In3AlP4 (space group P-43m), Sn on In's site by HSE06 -> E(0/+1) - E_VBM 1.99 eV, E_CBM - E(0/+1) 0.02 eV